Compound, Space group, Method, Remark, Result
tetragonal MoBeOF4, P4/n, r2SCAN+U+rVV10, the magnetic order is undecided, total spin moment 2.00 μB per formula unit
hexagonal CaO, P6_3/mmc, r2SCAN+rVV10, -, net magnetic moment 0.00 μB/formula unit
tetragonal Pb3Sr5F, I4/mcm, r²SCAN, -, net magnetisation 0.87 μB per formula unit
anti-CdCl2-type Cs2O, -, r²SCAN, -, magnetic moment 0.00 μB/formula unit
cubic SnMnCo2, Fm-3m, OFR2, -, magnetic moment 5.03 μB per formula unit
Heusler GaFeCo2, -, GGA-PBE, -, magnetic moment 5.02 μB per formula unit
trigonal IrSc2O6, P-31m, r²SCAN, -, net magnetic moment 0.00 μB/formula unit
tetragonal Cs3H3S2, P4/n, r2SCAN+rVV10, -, net magnetic moment per f.u. 0.00 μ_B
hexagonal Mn2SeTe, P-6m2, GGA-PBE, -, total spin moment per formula unit 0.00 μB
triclinic VNi3O5, P-1, r2SCAN+U, -, total magnetic moment per formula unit 0.50 μB
Y3S5, P21, r2SCAN+rVV10, -, total magnetic moment 0.00 μB/formula unit
orthorhombic Ag3Y3Ba2NaTe9, Cmcm, r²SCAN, -, net moment per formula unit 0.00 μB
full-Heusler GaTaRu2, -, r2SCAN+rVV10, -, net moment per formula unit 0.00 μB
NaYbP2S6, P-1, optB88-vdW, -, net moment 0.94 μB/formula unit
trigonal Fe2Mg2O5, P-3m1, r²SCAN, -, net magnetic moment 0.00 μB per formula unit
CsKAu2S4, P4/m, r²SCAN, -, net magnetic moment per f.u. 0.00 μ_B